When BaAu2Al (Pnma, No. 62) is calculated with r2SCAN, the 5p orbital population per Ba atom (occupied states) is 6.0, the DOS-weighted average of E − E_F over occupied Ba 5p states is -13.88 eV, the 5d orbital population per Au atom (occupied states) is 9.7, the DOS-weighted average of E − E_F over occupied Au 5d states is -4.94 eV, the 3p orbital population per Al atom (occupied states) is 2.6 and the DOS-weighted average of E − E_F over occupied Al 3p states is -3.22 eV.

We ran r2SCAN on Sc2HfRh (Cmcm) and found that its plasma energy is 2.79 eV, its √⟨v_F²⟩ is 2.63 ×10⁵ m/s, its electrical resistivity times electron MFP is 17.4 ×10⁻¹⁶ Ω m², its minimum unscreened plasma frequency is 1.77 eV, its highest plasma frequency ω_p in any direction is 3.81 eV and its resistivity scaling figure of merit ρλ for the best axis is 9.83 ×10⁻¹⁶ Ω m².

We ran r2SCAN on Pr3Ag4Sn4 (Immm) and found that its K_0 is 76 GPa.

When the TbAl4 (011) surface (Imma, No. 74) (outermost layer a half layer of Al, subsurface Al and Al) is calculated with r2SCAN, the work function is 4.33 eV.

When BaNiNpO6 (C2, No. 5) (at 300 K) is calculated with r2SCAN+U, the lattice thermal conductivity is 2.9 W/m-K, the lattice thermal conductivity κ_l in the absence of isotopic disorder is 2.9 W/m-K, the lattice thermal conductivity at a grain size of 100 nm is 2.2 W/m-K, the phonon thermal diffusivity is 1.3 mm²/s, the ρc_v is 2.14 MJ/(m³ K) and the mode-heat-capacity-weighted average anharmonic linewidth as a percentage of frequency is 2.8.

When melt-quenched amorphous Te-Ge-Sb-Se (37 at.% Ge, 14 at.% Sb and 10 at.% Se, balance Te) is calculated with r2SCAN+rVV10 (remark: a learned potential made the glass), the isochoric specific heat capacity from harmonic phonons at 100 K is 0.192 J/(g K), the isochoric specific heat capacity from harmonic phonons at 150 K is 0.218 J/(g K), the isochoric specific heat capacity from harmonic phonons at 200 K is 0.229 J/(g K), the isochoric specific heat capacity from harmonic phonons at 250 K is 0.234 J/(g K), the isochoric specific heat capacity from harmonic phonons at 300 K is 0.238 J/(g K) and the isochoric specific heat capacity from harmonic phonons at 400 K is 0.241 J/(g K).

We ran HSE06+SOC on electrons in KNaTiO3 (C2/c) (remark: The electrons are so heavy that they may hop rather than move in bands, which the calculation assumes) and found that its Seebeck coefficient at 300 K and a carrier concentration of 1e+18 cm⁻³ is -705 μV/K, its Seebeck coefficient at 300 K and a carrier concentration of 1e+19 cm⁻³ is -507 μV/K, its Seebeck coefficient at 300 K and a carrier concentration of 1e+20 cm⁻³ is -312 μV/K and its Seebeck coefficient at 300 K and a carrier concentration of 1e+21 cm⁻³ is -138 μV/K.

When CaCoSi (P4/nmm, No. 129) is calculated with LDA, the near-Fermi-level density of states (DOS, window half-width ≈ 0.4 eV) is 0.641 states/eV per atom.

When AgO (P2_1/c, No. 14) is calculated with HSE06+SOC, the intrinsic thermopower at 600 K is -298 μV/K and the intrinsic thermopower at 900 K is -200 μV/K.

When a tellurium vacancy in Cu2HgSiTe2S2 (C2, No. 5) is calculated with r2SCAN with HSE06 band edges, the ZPL (h⁺ capture at q = -1) is 0.83 eV, the relaxation energy E_rel (hole capture, initial charge -1) is 0.17 eV, the avg. phonon energy (h⁺ capture at q = -1) is 20 meV, the ΔE_b (classical, nonradiative hole capture, q = -1) is 0.63 eV, the emission peak energy for radiative hole capture in charge state -1 is 0.66 eV and the emission linewidth at 300 K for hole capture by the -1 charge state is 0.23 eV.

We ran r2SCAN on BaNi2P4 (Immm) and found that its phonon energy at 50% accumulation of the 77 K electrical resistivity is 14 meV.

When Na10EuSn12 (I-43m, No. 217) is calculated with r2SCAN and PBEsol+U, the static ε_r is 20.3.

When Ba8Rh2AsP (P-1) is calculated with PBEsol, the As–neighbour distance averaged over the 6 closest atoms is 3.173 Å.

We ran r2SCAN on AgCdAlTe3 (Cm, No. 8) (remark: without LO-TO splitting) and found that its highest optical phonon frequency at Γ is 327 cm⁻¹.

We ran r2SCAN+rVV10 on rhombohedral RbLaS2(10-11) on a tetragonal CuGaSe2(110) substrate and found that its work of separation (WoS) is 0.452 J m⁻², its shortest distance across the interface is 2.28 Å and its interface dipole is -1.69 eV.

We ran r2SCAN on a neutral gallium vacancy (next to 1 As and 3 Sb) in In5Ga2AsSb6 (Cm, No. 8) (42-atom cell) (remark: doubtful) and found that its net μ_spin per cell is 1.092 μ_B.

We ran r2SCAN on La2Ni3Zn5 (P-4m2, No. 115) and found that its ε_1 at 633 nm is -10 and its Im(ε) at 633 nm is 19.

When AlGaS2Te (Imm2) (1 + 1 superlattice) is calculated with r2SCAN, the optical transition energy (median) is 5.945 eV.

When Tl2GeClBr5 (I4mm, No. 107) is calculated with PET-OMat-S (machine-learned potential), the E_f is -0.86 eV atom⁻¹.

When amorphous La57Ti43 oxide is calculated with r2SCAN+rVV10 (remark: a learned potential made the glass), the isochoric specific heat capacity from harmonic phonons at 500 K is 0.483 J/(g K) and the isochoric specific heat capacity from harmonic phonons at 600 K is 0.497 J/(g K).

When CaAl2 (P6/mmm, No. 191) is calculated with r2SCAN, from the optical spectrum, the conduction-electron plasma energy is 5.75 eV.

When SbO(AsO4) (P2_12_12_1, No. 19) is calculated with r2SCAN, the Pugh ratio (K/G) is 1.47, the longitudinal sound velocity is 5.27 km/s, the transverse sound velocity is 3.15 km/s, the average speed of sound is 3.49 km/s, the T_Debye is 428 K and the minimum lattice contribution to the thermal conductivity is 1.1 W/m-K.

When Mg on Ga's site in ZnGa4As4S (R3m) (site 3a at 0 0 0.4, in the growth that favours it most) is calculated with r2SCAN with HSE06 band edges, the defect formation energy at mid-gap is 0.30 eV.

We ran r2SCAN on Y5Sb3F (P6_3/mcm, No. 193) and found that its E_f is -1.53 eV atom⁻¹.